Calculated properties

Formula & Space group & Method & Remark & Total magnetic moment [μB per formula unit] \\
\hline
NiFeF$_6$ & #148 & GGA-PBEsol & other calculations of this phase find no net moment & 2.0 \\
Zn$_2$Cd$_3$HgTe$_2$Se$_4$ & #115 & r2SCAN+rVV10 & - & 0.00 \\
MnP$_2$O$_6$ & #15 & r2SCAN+U & - & 0.00 \\
Fe$_3$CuYSr$_4$O$_{11}$ & #107 & r²SCAN & - & 0.00 \\